{"compound": "Bi2Nb3O6", "space_group": "P-62m", "method": "r2SCAN", "E_form [eV atom⁻¹]": -2.00}
{"compound": "BaZrNbSe5", "space_group": "P-1", "method": "r2SCAN", "E_form [eV atom⁻¹]": -1.57}
{"compound": "K3H2F", "space_group": "P-3m1", "method": "vdW-DF-cx", "E_form [eV atom⁻¹]": -1.23}
{"compound": "LaCrCl6", "space_group": "Fm-3m", "method": "PBEsol", "E_form [eV atom⁻¹]": -1.65}
{"compound": "Y3GaO6", "space_group": "Pm", "system": "NM calculation", "method": "r²SCAN+U", "E_form [eV atom⁻¹]": -3.46}
{"compound": "Ba3MnNb2O9", "space_group": "P-3m1", "method": "r2SCAN", "E_form [eV atom⁻¹]": -3.07}
{"compound": "boron suboxide (B6O)", "space_group": "R-3m", "method": "revPBE", "E_form [eV atom⁻¹]": -0.66}
{"compound": "MgCdZn3Te5", "space_group": "R3m", "method": "HSE06", "E_form [eV atom⁻¹]": -0.69}
{"compound": "Sc2ZnSn", "space_group": "P4/mmm", "method": "r2SCAN", "E_form [eV atom⁻¹]": -0.52}
{"compound": "Ga4Se3S", "space_group": "Cm", "system": "Cm order with 44% unlike pairs", "method": "rVV10", "E_form [eV atom⁻¹]": -0.60}
{"compound": "TlCeBr4", "space_group": "C2/c", "method": "r²SCAN+U", "E_form [eV atom⁻¹]": -1.80}
{"compound": "LiGaS2", "space_group": "Pna21", "method": "revPBE", "E_form [eV atom⁻¹]": -1.00}
{"compound": "Lu3ScSe3O4", "space_group": "Amm2", "method": "r²SCAN+D3(BJ)-ATM", "remark": "doubtful: it includes the strain energy of another functional's geometry", "E_form [eV atom⁻¹]": -3.05}
{"compound": "PuMnGe", "space_group": "P6_3/mmc", "method": "r2SCAN", "E_form [eV atom⁻¹]": -0.55}
{"compound": "CuAsSe2", "space_group": "Pnma", "system": "sheet, 1 layer", "method": "r²SCAN+rVV10", "E_form [eV atom⁻¹]": -0.03}
{"compound": "Sr2ZnBi5", "space_group": "I4mm", "method": "r²SCAN+rVV10", "E_form [eV atom⁻¹]": -0.43}
{"compound": "Ba6ZrSe8", "space_group": "Fm-3m", "method": "PET-OMAD-S (machine-learned potential)", "E_form [eV atom⁻¹]": -1.88}
{"compound": "SiPN3", "space_group": "Cc", "method": "r2SCAN", "E_form [eV atom⁻¹]": -0.81}
{"compound": "Sr2RuH6", "space_group": "Fm-3m", "method": "PET-MAD-S 1.6+D3(BJ) (machine-learned potential)", "E_form [eV atom⁻¹]": -0.69}
{"compound": "Ba2FeUS5", "space_group": "Cmc2_1", "method": "r²SCAN+rVV10", "E_form [eV atom⁻¹]": -1.86}
{"compound": "TlPd2S3", "space_group": "P-3m1", "method": "r2SCAN", "E_form [eV atom⁻¹]": -0.46}
{"compound": "tritin tetroxide (Sn3O4)", "space_group": "P4_2/mbc", "method": "r2SCAN", "E_form [eV atom⁻¹]": -1.56}
{"compound": "NbSi", "space_group": "Fm-3m", "method": "r2SCAN", "E_form [eV atom⁻¹]": -0.23}
{"compound": "Mn2InO5", "space_group": "Cmcm", "method": "r²SCAN+U", "E_form [eV atom⁻¹]": -1.84}
{"compound": "TaRuAs", "space_group": "F-43m", "method": "PET-OMat-S (machine-learned potential)", "E_form [eV atom⁻¹]": -0.36}
{"compound": "Rh8Li3ZnGe4", "space_group": "I4/mmm", "method": "HSE06", "E_form [eV atom⁻¹]": -0.67}
{"compound": "L12 Pt3Ag", "space_group": "Pm-3m", "method": "r2SCAN", "E_form [eV atom⁻¹]": 0.01}
{"compound": "V5RhGa2", "space_group": "P-4m2", "method": "MS2", "remark": "doubtful: it includes the strain energy of another functional's geometry", "E_form [eV atom⁻¹]": -0.40}
{"compound": "Na5Cu3(PO4)4", "space_group": "P-1", "method": "r2SCAN", "E_form [eV atom⁻¹]": -2.02}
{"compound": "CrGeSe3", "space_group": "R-3", "method": "r²SCAN+rVV10", "E_form [eV atom⁻¹]": -0.58}
{"compound": "calcite-type vanadium borate", "method": "r²SCAN+U", "E_form [eV atom⁻¹]": -2.64}
{"compound": "Cs2Ga2As2O", "space_group": "C2/m", "method": "SevenNet-l3i5 (machine-learned potential)", "E_form [eV atom⁻¹]": -0.79}